Compound, Symmetry, Functional, Remark, Result
Ca6TiO8, "Fm-3m, no. 225", hybrid DFT (HSE06), -, "lattice thermal conductivity κ_a at 300 K (Boltzmann transport, HSE06 hybrid functional) 7.55 W m-1 K-1; HSE06 phonon thermal conductivity in the b direction at 300 K from Boltzmann transport theory 7.55 W m-1 K-1; component of the lattice thermal conductivity tensor along c at 300 K (DFT-HSE06, BTE) 7.55 W m-1 K-1; thermal-conductivity-weighted median phonon mean free path at 300 K from HSE06 BTE calculations 50.8 nm; κ_L,avg (300 K, isotopically pure, BTE, HSE06) 7.62 W m-1 K-1; four-phonon scattering fraction for heat-carrying phonons at 300 K (BTE, HSE06) 4.2 %"
Ca2Sc2Pb2O, "I4/mmm, no. 139", hybrid DFT (HSE06), "without scattering by electrons; metallic, and in good metals electrons carry most of the heat; the lattice part leaves out scattering by electrons, so may be too high", "lattice thermal conductivity κ_a at 300 K (Boltzmann transport, HSE06 hybrid functional) 5.02 W m-1 K-1; HSE06 phonon thermal conductivity in the b direction at 300 K from Boltzmann transport theory 5.02 W m-1 K-1; component of the lattice thermal conductivity tensor along c at 300 K (DFT-HSE06, BTE) 1.88 W m-1 K-1; κ_L,avg (300 K, isotopically pure, BTE, HSE06) 3.99 W m-1 K-1; largest eigenvalue of the HSE06 κ_l tensor at 300 K 5.02 W m-1 K-1"